Calculated properties

Within r2SCAN meta-GGA, YScGaAl in F-43m, No. 216 is found to have an enthalpy of formation of -0.5 eV per atom.